Simulation summary

SnBeSe2 (space group P6_3mc); r2SCAN+rVV10; theoretical Eg 0.21 eV
Y4SnC2S (space group P-6m2); r2SCAN; imaginary part of the interband dielectric function at 3 eV 6.2; imaginary part of the interband dielectric function at 5 eV 8.2
Sr2YSbO6 (space group P2_1/c), point defect N_O, site 4e at 0.27 0.7 0.04; r2SCAN with HSE06 band edges; unpaired electron number in the q = +1 state 2; unpaired electron number in the q = 0 state 1; unpaired electron number in the q = -1 state 0.00
NbTa5C6 (space group P-3m1); rSCAN; electronic density of states near the Fermi level (within about 0.4 eV) 0.311 states/eV per atom
BiAlS3 (space group P21/c); r2SCAN+rVV10; bulk-to-shear modulus ratio 1.46; longitudinal speed of sound 3.42 km/s; transverse sound velocity 2.04 km/s; Debye-averaged speed of sound 2.26 km/s; Debye temperature (ΘD) 235 K; minimum lattice thermal conductivity 0.51 W/m-K
IrAl3 (space group P-3m1); SG4; theoretical Eg 0.00 eV
TlSmSe2 (space group R-3m), electrons; HSE06; S (300 K, doping 1e+18 cm⁻³) -610 μV K⁻¹; S (300 K, doping 1e+19 cm⁻³) -412 μV K⁻¹; S (300 K, doping 1e+20 cm⁻³) -222 μV K⁻¹; S (300 K, doping 1e+21 cm⁻³) -69 μV K⁻¹
ordered Mg0.5Cd0.5S (space group P1); r2SCAN shifted to the HSE06 gap; refractive index at 589 nm in a direction 38° from the a axis 2.24; n(589 nm) at 32° from c 2.28; real part of the refractive index at 589 nm with the electric field 38° off the b axis 2.33
Cs2ThF6 (space group Immm); r2SCAN; per-atom electron population of the occupied F(2p) states 5.6; DOS-weighted average of E − E_VBM over occupied F 2p states -0.96 eV
CsGa3S5 (space group P2_1/c), at 300 K; r2SCAN+rVV10; median phonon group velocity (heat-carrying modes, κ_max direction) 1.3 km/s; median relaxation time of heat-carrying phonons along the highest-κ direction 11 ps
Ba2Mg(BO3)2 (space group R-3m), O vacancy; r2SCAN with HSE06 band edges; unpaired electron number in the q = +2 state 0.00; unpaired electron number in the q = +1 state 1; unpaired electron number in the q = 0 state 0.00; unpaired electron number in the q = -1 state 1; unpaired electron number in the q = -2 state 0.00
ZnMn2O6 (space group P-31m), at 300 K; r2SCAN+U; phonon frequency below which 50% of the heat is carried for a grain size of 100 nm 104 1/cm; phonon frequency below which 90% of the heat is carried for a grain size of 100 nm 305 1/cm
BaLaCuTe2S (space group Cmcm); r2SCAN+rVV10 shifted to the HSE06 gap; RI (long-wavelength limit) 2.73; ion-clamped dielectric constant 7.48; real refractive index (589 nm) 3.12; Δn (long-wavelength limit) 0.020; Δn at 589 nm 0.157; direct absorption onset at α = 1 μm⁻¹ 2.06 eV
Ti(PO4)F (space group C2/c), mobile holes (h⁺); HSE06+SOC; S (900 K, doping 1e+18 cm⁻³) 857 μV K⁻¹; S (900 K, doping 1e+19 cm⁻³) 659 μV K⁻¹; S (900 K, doping 1e+20 cm⁻³) 461 μV K⁻¹; S (900 K, doping 1e+21 cm⁻³) 264 μV K⁻¹
In4Sn (space group C2/m); r2SCAN; per-atom electron population of the occupied Sn(5p) states 2.3; Sn 5p-band center vs. EF (occupied states) -3.19 eV
antipolar orthorhombic zirconia, point defect C_O, site 8c at 0.0 0.02 0.74; r2SCAN with HSE06 band edges; FWHM at room temperature of the luminescence from electron capture by a centre of charge +4 0.77 eV
Ru2Si on AlSb(110); r2SCAN; interfacial energy σ 0.85 J/m^2
Ba2CuZn3Ga4 (space group P-4m2); r2SCAN; Ba 5d PDOS at EF (states/eV/Ba atom) 0.70; Cu 3d PDOS at EF (states/eV/Cu atom) 0.15; Zn 3d PDOS at EF (states/eV/Zn atom) 0.014; Ga 4s PDOS at EF (states/eV/Ga atom) 0.048; Ga 4p PDOS at EF (states/eV/Ga atom) 0.65
Al2VCl8 (space group C2/c); r2SCAN+U+rVV10; total magnetic moment per atom 0.00 μB per atom
Zr6AuGa (space group Pm-3); PBEsol; intrinsic resistivity at 300 K 45.1 μΩ·cm
GaGeSe (space group R-3m), n-type conduction; r2SCAN+SOC (remark: The undoped crystal's own electrons and holes change the coefficient by 10 μV/K or more up to 10¹⁸ per cm³ at 900 K, and the second set's often at heavier doping and lower temperature too. Those values hang on the gap, and on giving electrons and holes the same relaxation time. r2SCAN usually makes a gap too narrow. HSE06 gives these bands a gap of 0.98 eV); maximum power factor divided by relaxation time at room temperature 11 ×10¹⁰ W/(m K² s); maximum power factor divided by relaxation time at 600 K 30 ×10¹⁰ W/(m K² s); maximum power factor divided by relaxation time at 900 K 50 ×10¹⁰ W/(m K² s)
hexagonal niobium nitride (10-10)/Ba3P14 (011) Schottky contact; r2SCAN+rVV10 with HSE06 band edges (remark: this method failed a lab check: a barrier's change between two metals on one substrate); n-type Schottky barrier 1.11 eV; p-type Schottky barrier 1.33 eV
AgIn5Te8 (space group P-42m); r2SCAN and r2SCAN+rVV10 (remark: signs depend on the cell's orientation); linear electrooptic coefficient r41 (ionic term) 0.96 pm/V; linear electrooptic coefficient r63 (ionic term) 0.44 pm/V
CaTiN2 (space group Pmmn); HSE06+SOC; intrinsic Seebeck coefficient at 900 K -288 μV K⁻¹
Hf2Cu2Ga3 (space group C2/m); r2SCAN; unsigned quadrupole coupling constant (QCC) of Cu 11.3 MHz; highest-frequency Cu NQR line 5.65 MHz
SrLaCoO4 (space group I4mm); r2SCAN+U; Vzz(Sr) -2.14 ×10²¹ V/m²; EFG asymmetry parameter η at the Sr site 0.00; unsigned quadrupole coupling constant (QCC) of Sr 15.8 MHz; highest-frequency Sr NQR line 2.64 MHz; Vzz(La) -8.44 ×10²¹ V/m²; EFG asymmetry parameter η at the La site 0.00
Lu3NiRh2 (space group P4/mmm); r2SCAN; Lu 5d PDOS at EF (states/eV/Lu atom) 0.34; Lu 4f PDOS at EF (states/eV/Lu atom) 0.002; Ni 3d PDOS at EF (states/eV/Ni atom) 0.46; Rh 4d PDOS at EF (states/eV/Rh atom) 0.31
ordered Mg0.4Cd0.4Zn0.2Se (space group Imm2), on the lattice of Mg2Cd2ZnS5; r2SCAN; strong-absorption onset (α = 10 μm⁻¹) 3.741 eV; R(589 nm) 18.50 %; real refractive index (589 nm) 2.510; extinction coefficient at 589 nm 0.000; real refractive index (193 nm) 2.451; extinction coefficient at 193 nm 1.861
Cs3VO(CO3)(O2)2 (space group Cm); r2SCAN; vibrational frequency with the highest IR intensity 1567 1/cm; integrated IR intensity (strongest peak) 1615 km/mol; sum of IR intensities 4922 km/mol; highest polar LO phonon frequency 1607 1/cm
AuCr4Se8 (space group F-43m); r2SCAN; theoretical Eg 0.00 eV
Ba4PtAu (space group C2/c); r2SCAN+rVV10; Fermi-level density of states g(EF) in the presence of SOC 0.76 per eV per atom
TiCoNiAl (space group Pmmm); PBEsol+DMFT; long-time d-shell moment in the paramagnet (maximum over sites) 0.220 Bohr magnetons; largest instantaneous d-electron local moment 1.613 Bohr magnetons; mass enhancement factor 1.333